Simulation summary

ordered AlP0.25As0.75 (space group I-42m)
functional: GFN1-xTB (tight binding)
unit cell volume: 344.8 Å³
number of atoms in the cell: 16

titanium niobium nitride TiNbN2 (space group P4/mmm)
functional: PET-OMat-S (machine-learned potential)
cell volume V: 41.63 Å³
number of formula units Z: 1
volume per atom: 10.41 Å³

rock-salt CoO (space group Fm-3m)
functional: PBEsol
cell volume (8 atoms): 70.00 Å³

copper indium rhodium oxide Cu16In7RhO32 (space group C2)
functional: r2SCAN+U
cell volume V (112 atoms): 1154 Å³
volume per atom: 10.30 Å³

W-Al compound WAl (space group Pm-3m)
functional: r2SCAN+D3(BJ)-ATM
unit cell volume: 29.87 Å³
number of formula units Z: 1
volume per atom: 14.93 Å³

ordered Mg0.5Cd0.5O (space group Pmmn)
functional: r2SCAN
volume of the conventional unit cell (8 atoms): 90.07 Å³
volume per atom: 11.26 Å³

Cs-Ba-Sr-Bi compound Cs2BaSrBi2 (space group P-4m2)
functional: optB88-vdW
volume of the conventional unit cell: 322.6 Å³
number of formula units Z: 1
volume per atom: 53.76 Å³

In4S3Se3 (space group P2/m)
functional: r2SCAN+D3(BJ)
unit cell volume: 242.9 Å³
number of formula units Z: 1

thorium chromium sulfide ThCrS3 (space group Pnma)
functional: SevenNet-0 (machine-learned potential)
remark: not the ground state
conventional cell volume (Z = 4): 416.6 Å³

TaVAsP (space group Imm2)
functional: rSCAN
volume of the conventional unit cell (8 atoms): 122.2 Å³

α-ThSi2-type LaSi2
functional: SCAN
unit cell volume (12 atoms): 260.3 Å³

SrCu(SeO3)2 (space group C2/c)
functional: r2SCAN
unit-cell volume: 613.2 Å³
number of formula units Z: 4

In2C3N6 (space group R-3c)
functional: HSE06
volume of the unit cell (hexagonal axes): 934.8 Å³
number of formula units Z: 6

ordered Ta2.5Nb0.5Rh (space group P-4m2)
functional: r2SCAN
unit cell volume: 135.8 Å³
number of atoms in the cell: 8

wurtzite GaP (space group P6_3mc)
functional: GFN1-xTB (tight binding)
unit-cell volume: 90.13 Å³
number of atoms in the cell: 4
volume per atom: 22.53 Å³

YAl4BN6 (space group P3m1)
functional: PET-OMat-S (machine-learned potential)
unit cell volume: 132.2 Å³
number of formula units Z: 1

Ta-Pt compound Ta4Pt (space group P-1)
functional: HSE06
volume of the unit cell: 86.88 Å³
number of formula units Z: 1

RuB (space group Immm)
functional: vdW-DF-C09
unit cell volume: 82.09 Å³
number of formula units Z: 4

Mn-Fe compound Mn5Fe3 (space group R32)
functional: MEAM (force field)
unit cell volume (hexagonal axes): 296.3 Å³
number of atoms in the cell: 24

Ti-Zn compound Ti5Zn2 (space group C2/m)
functional: r2SCAN
unit cell volume (14 atoms): 228.3 Å³

CdZnPb2Bi4 (space group I-4)
functional: PET-OMAD-S (machine-learned potential)
unit cell volume: 593.5 Å³
number of atoms in the cell: 16

barium zinc aluminum silicide Ba2Zn3Al4Si (space group P-4m2)
functional: r2SCAN
unit cell volume: 221.0 Å³
number of formula units Z: 1

tantalum niobium tungsten oxide Ta2NbWO8 (space group P-1)
functional: PBEsol
unit-cell volume: 138.1 Å³
number of atoms in the cell: 12

HfTaTi2N2 (space group Pm)
functional: PET-MAD-S 1.6 (machine-learned potential)
volume of the conventional unit cell: 79.31 Å³
number of formula units Z: 1